DFT results

formula  symmetry  theory  result
SnPtNb  No. 216  GGA-PBE  mass per unit volume 10.76 g/cm³; energy relative to competing phases 140 meV atom⁻¹; cohesive energy Ec 5.56 eV per atom; DOS at EF 1.12 per eV per atom
Fe2Ca2N3  No. 12  r²SCAN  DOS effective mass of electrons mde 3.89 m_0; electron effective mass in the lightest direction 1.29 m_0; electron effective mass in the heaviest direction 4.27 m_0; CB to CB+1 separation ΔE at the CBM k-point 0.36 eV; hole density-of-states effective mass 1.65 m_0; minimum eigenvalue of the hole effective-mass tensor 1.01 m_0
CaSeO4  Cmcm  GGA-PBEsol  computed band gap 3.72 eV
MnNaF5  No. 71  r2SCAN+U  mass per unit volume 3.00 g/cm³; energy relative to competing phases 18 meV atom⁻¹